Task: estimate the PET-OMAD-S (machine-learned potential) result for SiGe (space group #51).
Answer: unit cell volume 84.95 Å³ and number of formula units Z 2

Q: What does PBE+D3 give for Ga3AsSb2 (space group P3m1)?
A: The unit cell volume (Z = 1) is 166.0 Å³.

Q: What does GFN1-xTB (tight binding) give for InGa3P4 (space group #38)?
A: The conventional cell volume is 370.6 Å³ and the number of formula units Z is 2.

Q: What does MACE-MPA-0+D3(BJ) (machine-learned potential) give for Ca3SiO (space group Pm-3m)?
A: The cell volume is 104.3 Å³ and the number of formula units Z is 1.

Task: estimate the r²SCAN+rVV10 result for RbXeF5 (space group Pnma).
Answer: cell volume V 467.0 Å³ and number of atoms in the cell 28

Q: What does PBE give for BaAuSn (space group #62)?
A: The unit cell volume is 354.1 Å³ and the number of formula units Z is 4.

Q: What does PET-MAD-S 1.6 (machine-learned potential) give for MoSiC2 (space group #160)?
A: The cell volume (hexagonal axes) is 138.2 Å³ and the number of atoms in the cell is 12.

Q: What does PET-OMat-S (machine-learned potential) give for Ag2GeSe2Te (space group #36)?
A: The unit-cell volume (Z = 4) is 683.0 Å³.

Q: What does PBEsol give for CaSc3N (space group #221)?
A: The unit-cell volume is 98.35 Å³, the number of formula units Z is 1 and the volume per atom is 19.67 Å³.

Task: estimate the r2SCAN result for La4Cu4O4SeS3 (space group #99).
Answer: volume of the unit cell (Z = 1) 275.5 Å³

Q: What does r2SCAN give for orthorhombic barium orthosilicate?
A: The unit cell volume (Z = 4) is 447.7 Å³ and the volume per atom is 15.99 Å³.

Task: estimate the PBEsol result for NbZrC2 (space group P4/mmm).
Answer: volume of the unit cell 47.18 Å³ and number of formula units Z 1

Task: estimate the r2SCAN result for cubic Laves phase HfZn2.
Answer: volume of the conventional unit cell (Z = 8) 385.8 Å³

Q: What does PBEsol give for K2AgCl (space group Cmcm)?
A: The conventional cell volume (Z = 4) is 528.4 Å³.

Task: estimate the PBEsol result for Cd3S2Se (space group #186).
Answer: unit-cell volume 311.2 Å³ and number of formula units Z 2

Q: What does rev-vdW-DF2 give for Cs4TeHI (space group #107)?
A: The unit cell volume is 659.8 Å³ and the number of formula units Z is 2.

Q: What does LDA give for fluorite titanium dioxide?
A: The unit-cell volume is 105.9 Å³ and the number of formula units Z is 4.

Task: estimate the r2SCAN result for CaCd2Cl6 (space group P-31m).
Answer: unit-cell volume 232.0 Å³, number of formula units Z 1 and volume per atom 25.78 Å³

Q: What does r²SCAN+rVV10 give for Mn2HfSe4 (space group #11)?
A: The conventional cell volume is 921.9 Å³ and the number of atoms in the cell is 42.

Task: estimate the MACE-MPA-0 (machine-learned potential) result for Ni7AuIn4 (space group #10).
Answer: conventional cell volume 174.1 Å³ and number of formula units Z 1

Q: What does r2SCAN give for ZrIrIn (space group #189)?
A: The unit cell volume (Z = 3) is 169.9 Å³ and the volume per atom is 18.88 Å³.

Q: What does r²SCAN+D3(BJ) give for MgRuPdIn (space group #216)?
A: The conventional cell volume (16 atoms) is 251.0 Å³ and the volume per atom is 15.69 Å³.

Q: What does SevenNet-0 (machine-learned potential) give for TiRuBi2O8 (space group Amm2)?
A: The cell volume is 325.8 Å³ and the number of formula units Z is 2.

Task: estimate the r2SCAN result for ordered GaP0.4Sb0.6 (space group #119).
Answer: unit cell volume 503.4 Å³ and number of atoms in the cell 20